Simulation summary

Li2ZnSnO4 (Pc)
functional: DFT-r2SCAN
a-axis hole effective mass: 2.9 m_0
mh* (⊥ ab plane): 3.3 m_0
hole effective mass along b: 3.7 m_0

cubic Ca3Ru4Ge4 (I-43m)
functional: DFT-r2SCAN
dip position in the reflection spectrum: 480 nm
reflectance at the local minimum of the reflection spectrum: 33 %

NaCl(110)/ZnCN2(110) heterojunction
functional: r2SCAN+rVV10 with HSE06 band edges
valence band lineup (NaCl measured from ZnCN2): -1.14 eV
conduction band lineup (NaCl measured from ZnCN2): 0.629 eV

cubic MgHfF6 (Fm-3m)
functional: DFT-r2SCAN
volume: 15.7 Å³ per atom

cubic Au4GeSb3 (Pm-3m), neutral Au vacancy (next to 6 Sb), 32-atom host supercell
functional: DFT-r2SCAN
density of states within about 0.4 eV of the Fermi energy: 0.430 states/eV per atom

tetragonal AgCuCdSiTe4 (I-4), p-type carriers
functional: HSE06 + spin-orbit coupling
max. power factor/τ (Seebeck magnitude ≥ 100 μV/K, T = 600 K): 16 ×10¹⁰ W/(m K² s)
max. power factor/τ (Seebeck magnitude ≥ 100 μV/K, T = 900 K): 37 ×10¹⁰ W/(m K² s)

NaGaSeS (Cc)
functional: r2SCAN+rVV10
abs(CQ) for Ga: 17.1 MHz
highest nuclear quadrupole resonance frequency of gallium: 8.62 MHz
Vzz(Se): -20.9 ×10²¹ V/m²
EFG asymmetry (Se): 0.97
Vzz(S): -9.36 ×10²¹ V/m²
EFG asymmetry (S): 1

tetragonal Hf2FeNiBi2 (I-42d)
functional: DFT-r2SCAN
B/G ratio: 1.89
longitudinal sound velocity vL: 4.22 km/s
transverse sound velocity: 2.35 km/s
average acoustic velocity: 2.61 km/s
Debye temperature: 288 K
minimum lattice thermal conductivity κ_min: 0.68 W/(m·K)

monoclinic CuMg2Ta2O8 (C2/c)
functional: DFT-r2SCAN
pressure coefficient of the band gap dE_g/dP: -17.1 meV/GPa
theoretical band-gap deformation potential dE_g/d ln V: 2.35 eV
theoretical volume deformation potential of the minimum direct band gap: 2.41 eV
log-log slope of magnetic moment versus volume: -0.06
incompressibility K: 138 GPa

cubic Ti2MoPt (Fm-3m)
functional: DFT-r2SCAN
Fermi-level DOS projected onto Ti 3d orbitals (per eV per Ti atom): 0.36
Fermi-level DOS projected onto Mo 4d orbitals (per eV per Mo atom): 0.22
Fermi-level DOS projected onto Pt 5d orbitals (per eV per Pt atom): 0.20

tetragonal Ti3Ge2 (P4/mbm)
functional: DFT-r2SCAN
volume: 16.0 Å³ per atom

cubic Li2PtH6 (Fm-3m), H vacancy
functional: r2SCAN with HSE06 band edges
number of unpaired electrons in the +1 charge state: 0.00
number of unpaired electrons in the 0 charge state: 1
number of unpaired electrons in the -1 charge state: 0.00

monoclinic Zr2Mo4Ga3C3 (C2/c)
functional: DFT-r2SCAN
average partial charge on zirconium by Bader partitioning: 1.65 e
average partial charge on molybdenum by Bader partitioning: 0.79 e
average partial charge on gallium by Bader partitioning: -0.53 e
average partial charge on carbon by Bader partitioning: -1.63 e

hexagonal Sc3Pt3CuGe2 (P-62m)
functional: DFT-r2SCAN
absorption cross section per unit volume of a small sphere in water from 400 to 700 nm: 15 μm²/μm³
absorption cross section per unit volume of a small sphere in water from 700 to 1350 nm: 6.5 μm²/μm³

orthorhombic YRhZnSi (Pnma), non-spin-polarized
functional: DFT-r2SCAN
volume: 17.2 Å³ per atom

monoclinic MnGeO2Br (P21/m)
functional: r2SCAN+U+rVV10
electron density-of-states effective mass: 6.8 m_0
CB effective density of states at 300 K: 4.4e+20 cm^-3
gap to the next-higher conduction band in the same spin channel: 0.00 eV
hole eff. mass: 4.9 m_0
valence band DOS mass: 9.0 m_0
VB effective density of states at 300 K: 6.8e+20 cm^-3

trigonal AlCrWO6 (P-31c)
functional: DFT-HSE06
theoretical bandgap energy: 3.45 eV

trigonal RbTlZn2As2 (P-3m1), in the RbTlZn2Sb2 lattice
functional: PET-OMat-S (machine-learned potential)
Hill-averaged shear modulus GH: 13.24 GPa
Hill-averaged Young's modulus: 29.28 GPa
elastic constant C11: 38.71 GPa
elastic constant C12: 0.60 GPa
elastic constant C13: 3.65 GPa
elastic constant C33: 21.17 GPa

orthorhombic CuCrHfS4 (Imma)
functional: DFT-r2SCAN
volume: 18.6 Å³ per atom

trigonal KSrAg2Sb2 (P-3m1)
functional: DFT-r2SCAN
bulk resistivity at room temperature: 19.1 micro-ohm cm

trigonal Mg4CdTe5 (P3m1)
functional: DFT-HSE06
theoretical Eg^dir: 2.44 eV
volumetric mass density: 4.13 g/cm³
decomposition energy (negative if stable): 2 meV/atom

Ba4SeS3 (Cmmm), interstitial Ba
functional: r2SCAN+rVV10 with HSE06 band edges
remark: further charges may be stable
number of unpaired electrons in the +2 charge state: 0.00
number of unpaired electrons in the +1 charge state: 1
number of unpaired electrons in the 0 charge state: 0.00

monoclinic C16H17NO4 (P21)
functional: r2SCAN+rVV10
average partial charge on carbon by Bader partitioning: 0.26 e
average partial charge on hydrogen by Bader partitioning: 0.12 e
average partial charge on oxygen by Bader partitioning: -1.20 e
average partial charge on nitrogen by Bader partitioning: -1.29 e

rhombohedral Zn2MnWO6 (R3)
functional: r2SCAN+U
bulk modulus K: 145 GPa

orthorhombic Ba2YMn3O7 (Pmmm)
functional: r2SCAN+U
remark: metallic, and in good metals electrons carry most of the heat
B/G ratio: 1.74
longitudinal sound velocity vL: 6.04 km/s
transverse sound velocity: 3.44 km/s
average acoustic velocity: 3.83 km/s
Debye temperature: 474 K
minimum lattice thermal conductivity κ_min: 1.2 W/(m·K)

hexagonal KGe2V3O9 (P63/mmc)
functional: r2SCAN+U
volumetric mass density: 3.90 g/cm³
decomposition energy (negative if stable): -12 meV/atom

tetragonal Be2Cd3Te5 (I-4m2)
functional: PET-OMat-S (machine-learned potential)
lowest optical-branch frequency at the BZ center (negative for an imaginary mode): 29.56 1/cm

TiSbS2 (R-3m)
functional: DFT-r2SCAN
reflectance at a wavelength of 450 nm: 48 %
reflectance at a wavelength of 550 nm: 52 %
reflectance at a wavelength of 633 nm: 52 %
reflectance at a wavelength of 650 nm: 52 %

Ru(0001) on top of La2SiO5(−101)
functional: r2SCAN+rVV10
remark: this method failed a lab check: a work of adhesion's change between two substrates
work of separation: 1.35 J/m2
metal–substrate work of adhesion Wa (not exceeding 2σ_metal): 1.35 J/m2
contact angle: 126 deg

orthorhombic LiRhGeO4 (Imma)
functional: DFT-HSE06
theoretical Eg^dir: 3.81 eV
theoretical SOC-corrected band gap: 3.67 eV

triclinic PdH2I4 (P-1)
functional: r2SCAN + spin-orbit coupling
valence-band spin splitting Δv: 0.00 meV
valence-band spin-splitting constant: 0.00 eV Å
CB spin splitting: 0.00 meV
spin-splitting strength α in the conduction band: 0.00 eV Å

NbxZr1−xC (x = 0.233) (Fm-3m), disordered solid solution
functional: DFT-r2SCAN
alloy formation energy relative to the end members: -11.8 meV/atom
Ω (regular solution model): -0.132 eV per shared site
volumetric mass density: 6.83 g/cm³
(V − V_Vegard)/V_Vegard: -0.3 %